First-principles data

Task: estimate the r²SCAN result for a dilute Pt solute in rock-salt TaC (space group Fm-3m) (remark: it replaces C).
Answer: enthalpy of solution at saturation 4.24 eV, volume change of the host lattice 15.1 Å³ per solute atom and E_bind of the solute with its most strongly bound neighboring vacancy -0.26 eV

Q: What does r²SCAN give for GaCuPt6 (space group Fm-3m)?
A: The total DOS at the Fermi energy calculated with SOC is 0.91 per eV per atom.

Q: What does r²SCAN give for NbCuO3 (space group P21/c)?
A: The stiffness coefficient c44 is 41.8 GPa, the stiffness coefficient c55 is 60.7 GPa, the stiffness coefficient c66 is 78.4 GPa, the stiffness coefficient c15 is -5.2 GPa, the stiffness coefficient c25 is 28.7 GPa and the stiffness coefficient c35 is 22.6 GPa.

Task: estimate the r2SCAN+U result for Pu3ZnK4O12 (space group Im-3m).
Answer: distance to the convex hull 71 meV atom⁻¹ and theoretical density 6.49 g/cc